TiAlPbLaO₆ in P4₂/mmc
functional: PET-MAD-S 1.6 (machine-learned potential)
volume of the conventional unit cell: 229.7 Å³
number of atoms in the cell: 20
volume per atom: 11.48 Å³